* ZrTeSe [#156]: optB86b-vdW volume of the unit cell 82.77 Å³, number of atoms in the cell 3
* ZrRuN<sub>2</sub> [#166]: DFT-PBE volume of the unit cell (hexagonal axes, 12 atoms) 128.6 Å³
* B2 MnPd [#221]: DFT-HSE06 (remark: not the ground state) volume of the unit cell 31.29 Å³, number of atoms in the cell 2
* Bi<sub>8</sub>ReAs<sub>7</sub>S<sub>24</sub> [#1]: r2SCAN+rVV10 volume of the unit cell 943.6 Å³, number of atoms in the cell 40
* Mg<sub>2</sub>AgRh [#225]: DFT (LDA) volume of the unit cell 245.6 Å³, number of formula units Z 4
* Mg<sub>2</sub>Zn<sub>2</sub>TeS<sub>3</sub> [#8]: DFT-HSE06 volume of the unit cell (16 atoms) 376.5 Å³
* Ga<sub>3</sub>AlSe<sub>2</sub>S<sub>2</sub> [#156]: r2SCAN+D3(BJ) volume of the unit cell 183.6 Å³, number of formula units Z 1
* Zr<sub>2</sub>TiO<sub>6</sub> [#136]: r2SCAN+rVV10 volume of the unit cell 214.7 Å³, number of atoms in the cell 18
* Y<sub>3</sub>SiN<sub>4</sub>H [#186]: DFT-r2SCAN volume of the unit cell 239.9 Å³, number of formula units Z 2
* SnTe<sub>2</sub> [#164]: optB86b-vdW volume of the unit cell 93.36 Å³, number of formula units Z 1, volume per atom 31.12 Å³
* Pr<sub>3</sub>P<sub>2</sub> [#166]: r2SCAN+D4 volume of the unit cell (hexagonal axes) 449.1 Å³, number of formula units Z 3
* Ti<sub>2</sub>Sn<sub>2</sub>Te<sub>3</sub>SSe<sub>4</sub> [#1]: DFT-HSE06 volume of the unit cell 405.7 Å³, number of formula units Z 1
* ScAu<sub>2</sub>Zn<sub>2</sub>Ga [#164]: SevenNet-l3i5 (machine-learned potential) volume of the unit cell 104.6 Å³, number of formula units Z 1
* SnO<sub>2</sub> [#137]: WC volume of the unit cell (6 atoms) 68.04 Å³
* MgZnTe<sub>2</sub> [#186]: PET-OMAD-S+D3(BJ) (machine-learned potential) volume of the unit cell 235.4 Å³, number of formula units Z 2
* Fe17O24 [Pm]: r2SCAN+U volume of the unit cell 448.1 Å³, number of atoms in the cell 41, volume per atom 10.93 Å³
* Sr<sub>3</sub>Co<sub>4</sub>Sn<sub>4</sub> [#217]: DFT-r2SCAN volume of the unit cell 509.5 Å³, number of formula units Z 2
* AgSO<sub>3</sub>F [#12]: r2SCAN+rVV10 volume of the unit cell 326.9 Å³, number of atoms in the cell 24
* Nb<sub>2</sub>Al<sub>3</sub>C<sub>4</sub> [#194]: DFT-PBEsol volume of the unit cell (Z = 2) 199.8 Å³
* Ba<sub>3</sub>ZrSn<sub>2</sub>O<sub>9</sub> [#164]: DFT-PBEsol volume of the unit cell (Z = 1) 214.7 Å³
* HfZrTi2Se8 [Pmm2]: DFT-PBEsol volume of the unit cell (12 atoms) 297.3 Å³, volume per atom 24.77 Å³
* PtPd<sub>2</sub>Al [#69]: DFT-r2SCAN volume of the unit cell (32 atoms) 469.3 Å³
* L21 Fe<sub>2</sub>VGa: DFT-r2SCAN volume of the unit cell (Z = 4) 194.4 Å³
* SrNiSi<sub>2</sub> [#12]: MS-PBEl volume of the unit cell 153.5 Å³, number of formula units Z 2
* Mn<sub>2</sub>NbGa [#63]: DFT-r2SCAN volume of the unit cell (16 atoms) 243.4 Å³
* Ca<sub>2</sub>TaNb<sub>3</sub>Ru<sub>6</sub> [#107]: HSE12s volume of the unit cell 409.1 Å³, number of formula units Z 2, volume per atom 17.05 Å³
* InGaPAs [#25]: DFT-PBEsol volume of the unit cell 95.85 Å³, number of formula units Z 1
* beta-Bi<sub>2</sub>O<sub>3</sub>: DFT-r2SCAN volume of the unit cell 347.6 Å³, number of formula units Z 4, volume per atom 17.38 Å³
* Ti<sub>4</sub>GeB<sub>2</sub>P [#187]: DFT-PBEsol volume of the unit cell 108.1 Å³, number of formula units Z 1, volume per atom 13.51 Å³
* RuRhPt4Al6 [I4/mmm]: DFT-r2SCAN volume of the unit cell (Z = 2) 337.2 Å³
* Ba2YNbO6 [Fm-3m]: r2SCAN+rVV10 volume of the unit cell 600.0 Å³, number of atoms in the cell 40
* Hg2SnSiAs4 [I-42m]: PET-OMat-S (machine-learned potential) volume of the unit cell (16 atoms) 440.2 Å³